DFT results

[DFT-r2SCAN] AgSc6C3 in P2_1/m: cell volume V = 340.0 Å³, number of formula units Z = 2, volume per atom = 17.00 Å³